First-principles data

Crystal  Method  Result
gate stack of 2 nm HfO2 on 1.6 nm SiO2 with isolated Zr dopants in the HfO2  Ours   (r2SCAN, Freysoldt)  binding energy E_b 0.000 eV; base-10 logarithm of the threshold voltage drift in millivolts -0.627; log₁₀[J_g/(A/cm²)] -4.15; log10 of the RTN magnitude in µV 1.88
H2O···Na adsorption complex with Na embedded in LiCl(001) at −2% substrate strain  VASP (PBE-D3)  binding energy E_b 0.433 eV